{"compound": "Si2GeC", "space_group": "P-4m2", "method": "SCAN", "remark": "doubtful: it includes the strain energy of another functional's geometry", "ΔE_mix vs. F-43m SiC and F-43m SiGe [meV/atom]": 448.8}